DFT results

Compound & Space group & Method & Interband contribution to ε$_2$ at 3 eV & Interband contribution to ε$_2$ at 5 eV \\
\hline
Ca2Ir2Al3 & C2/m & r2SCAN & 9.8 & 5.6 \\